r²SCAN run on InTa₂S₄ (Imm2, #44) finished: net magnetic moment = 0.00 μB/atom